r²SCAN gives strontium tin germanide (Sr3SnGe3) (Cmcm, No. 63) a partial DOS of Sr 4d states at EF per eV and Sr atom of 0.29, a partial DOS of Sn 5s states at EF per eV and Sn atom of 0.14, a partial DOS of Sn 5p states at EF per eV and Sn atom of 0.24, a partial DOS of Ge 4s states at EF per eV and Ge atom of 0.027 and a partial DOS of Ge 4p states at EF per eV and Ge atom of 0.37.
r²SCAN gives SrMg4Ni intermetallic (Pmma, No. 51) a partial DOS of Sr 4d states at EF per eV and Sr atom of 0.96 and a partial DOS of Ni 3d states at EF per eV and Ni atom of 0.49.
r²SCAN predicts that ScRuRhSi (F-43m) has a partial DOS of Sc 3d states at EF per eV and Sc atom of 0.036, a partial DOS of Ru 4d states at EF per eV and Ru atom of 0.14, a partial DOS of Rh 4d states at EF per eV and Rh atom of 0.096 and a partial DOS of Si 3p states at EF per eV and Si atom of 0.018.
r²SCAN predicts that Sc2CoIn intermetallic (P4/mmm, No. 123) has a partial DOS of Sc 3d states at EF per eV and Sc atom of 0.47, a partial DOS of Co 3d states at EF per eV and Co atom of 0.30, a partial DOS of In 5s states at EF per eV and In atom of 0.027 and a partial DOS of In 5p states at EF per eV and In atom of 0.27.
r²SCAN predicts that scandium hafnium nitride (ScHf6N) (C2/c, No. 15) has a partial DOS of Sc 3d states at EF per eV and Sc atom of 0.65, a partial DOS of Hf 5d states at EF per eV and Hf atom of 0.69 and a partial DOS of N 2p states at EF per eV and N atom of 0.064.
r²SCAN gives BaCu2Ga2Al intermetallic (Cmcm, No. 63) a partial DOS of Ba 5d states at EF per eV and Ba atom of 0.33, a partial DOS of Cu 3d states at EF per eV and Cu atom of 0.075, a partial DOS of Ga 4s states at EF per eV and Ga atom of 0.022, a partial DOS of Ga 4p states at EF per eV and Ga atom of 0.30 and a partial DOS of Al 3p states at EF per eV and Al atom of 0.13.
r²SCAN predicts that LaNiZn2Ga intermetallic (Imm2, No. 44) has a partial DOS of La 5d states at EF per eV and La atom of 1.29, a partial DOS of La 4f states at EF per eV and La atom of 0.11, a partial DOS of Ni 3d states at EF per eV and Ni atom of 0.73, a partial DOS of Zn 3d states at EF per eV and Zn atom of 0.017, a partial DOS of Ga 4s states at EF per eV and Ga atom of 0.043 and a partial DOS of Ga 4p states at EF per eV and Ga atom of 0.82.
r²SCAN predicts that plutonium aluminum germanide (Pu2Al3Ge) (R-3m, No. 166) has a partial DOS of Pu 6d states at EF per eV and Pu atom of 0.45, a partial DOS of Pu 5f states at EF per eV and Pu atom of 1.43, a partial DOS of Al 3p states at EF per eV and Al atom of 0.15, a partial DOS of Ge 4s states at EF per eV and Ge atom of 0.018 and a partial DOS of Ge 4p states at EF per eV and Ge atom of 0.14.